Within DFT-PBEsol, Mo substituting for V in ZrNbV4 (space group F-43m) (1 in 16) is found to have an energy of substitution of -0.44 eV.
In at the Al position (site 1 of 3) in Pt2NiAl3 (space group No. 160) (1 in every 12 substituted) was studied in DFT-PBEsol, where its energy of substitution equals 1.16 eV.
Pt substituting for Rh in RhTaO4 (space group P2/c) (1 in 4) was studied in DFT-r2SCAN, where its energy of substitution equals 2.08 eV.
Within DFT-PBEsol, Sb at the Bi position (site 1 of 2) in Ba2Bi2O7 (space group No. 74) (1 in every 8 substituted) is found to have an energy of substitution of -2.04 eV.
Within optB88-vdW, Ge at the Sb position in Zr5Ga2Sb (space group No. 69) (1 in every 4 substituted) (remark: doubtful: it includes the strain energy of another functional's geometry) is found to have an energy of substitution of 0.18 eV.
Within PET-OMAD-S (machine-learned potential), In at the Ag position (site 1 of 3) in SrAg6As2 (space group No. 123) (1 in every 24 substituted) is found to have an energy of substitution of -0.41 eV.
In at the Zn position (site 4 of 4) in HgZn2Se3 (space group No. 156) (1 in every 12 substituted) was studied in DFT-r2SCAN (remark: doubtful), where its energy of substitution equals 1.04 eV.
Au at the Ag position in Ag2ZnIn (space group No. 139) (1 in every 16 substituted) was studied in DFT-r2SCAN, where its energy of substitution equals -0.32 eV.
Se at the S position (next to 1 Ge) in Ag2GeS3 (space group No. 36) (1 in every 24 substituted) was studied in PET-OMAD-S (machine-learned potential), where its energy of substitution equals 0.21 eV.
Ge at the Sn position in Rh2In2Sn (space group No. 127) (1 in every 6 substituted) was studied in r²SCAN+D3(BJ)-ATM, where its energy of substitution equals 0.21 eV.
Sb substituting for Se in Cu3AsSe4 (space group I-42m) (1 in 16) was studied in DFT-PBEsol, where its energy of substitution equals 0.80 eV.
C at the S position in kesterite Cu2ZnSnS4 (1 in every 16 substituted) was studied in PET-OMat-S (machine-learned potential), where its energy of substitution equals 3.97 eV.